Simulation summary

formula; space group; experiment; theory; bulk modulus [GPa]
Ba3Zn2Ga4; C2/m; -; DFT-r2SCAN; 38
MnAs2O6; P-31m; -; r2SCAN+U; 153
Sr6YAl(BO3)6; R-3; -; DFT-r2SCAN; 93
CoNi2Ag; R-3m; -; DFT-PBEsol; 186
PtIn; Pm-3m; -; DFT-r2SCAN; 160
Ag2MgSnTe4; I-42m; -; r2SCAN+rVV10; 43
α-Fe2O3; R-3c; bulk modulus 228 GPa (haematite, 298 K, K' fixed at 4.0); BLYP; 158
La2AgN; Cmcm; -; DFT-r2SCAN; 72
Ni3Cr10O18; P-3; -; r2SCAN+U; 221
calcium thioaluminate; I422; -; DFT-PBEsol; 44
CdGaON; Pca21; -; DFT-r2SCAN; 148
HfCoPt2; P4/mmm; -; DFT-r2SCAN; 218
YScAu2Ge2; P3m1; -; PET-MAD-S 1.6 (machine-learned potential); 99
Hf3Tc2Au; P4/mmm; -; DFT-r2SCAN; 178
hcp erbium; -; bulk modulus 41.1 GPa (298 K, isothermal); DFT-r2SCAN; 44
MgInGaO4; R3m; -; DFT-r2SCAN; 169